Q: What does r²SCAN give for Au1 In1 Nd1 (P6̄2m)?
A: The B0 is 86 GPa.

Q: What does r²SCAN+rVV10 give for SnSe2 (Pa-3)?
A: The B0 is 41 GPa.

Task: estimate the rVV10 result for C₂H₁₄F₄O₅SeZr (P1̄).
Answer: B0 23 GPa

Q: What does r²SCAN give for YMgCu2 (P63/mmc)?
A: The B0 is 76 GPa.

Task: estimate the r²SCAN result for LaZr2Zn (P4mm).
Answer: B0 62 GPa

Task: estimate the r²SCAN+rVV10 result for Bi1 Cd1 Na1 (Pnma).
Answer: B0 32 GPa

Task: estimate the r²SCAN+rVV10 result for I2 O6 S1 (C2/c).
Answer: B0 38 GPa

Q: What does r²SCAN give for MnNi4Zn3 (R-3m)?
A: The B0 is 164 GPa.